| crystal | symmetry | system | functional | result |
|---|---|---|---|---|
| F2 I4 W1 | C2/m | - | HSE06 | computed minimum direct energy gap 0.50 eV |
| Hf1 S8 Sn2 Ta1 | P2/m | two-dimensional structure, 2-layer-thick film | PBE+D3(BJ) | energy of cleavage 0.38 J/m² |
| Li1 Na1 S1 | P4/nmm | - | HSE06+D3 | computed minimum direct energy gap 4.70 eV; ρ_calc 2.15 g/cm^3; E_compound − E_competing phases -40 meV per atom |
| Pd5 Se6 Tl2 | R3̄m | - | r2SCAN | magnetic moment per atom 0.00 μB per atom |
| Ca2AlNbO6 | I4/m | - | r2SCANh | computed minimum direct energy gap 4.76 eV; ρ_calc 4.46 g/cm^3; E_compound − E_competing phases 14 meV per atom |
| Br4 I2 Zr3 | Cm | - | r2SCAN | electron band mass 0.67 m0 |
| Cu1 O2 Rb1 | Cmcm | - | r2SCAN | ρ_calc 3.87 g/cm^3; E_compound − E_competing phases -95 meV per atom; cohesive energy per atom 3.72 eV/atom |
| Ga4 Ir3 Pt1 Y2 | P4̄m2 | - | PBE | magnetic moment per atom 0.00 μB per atom |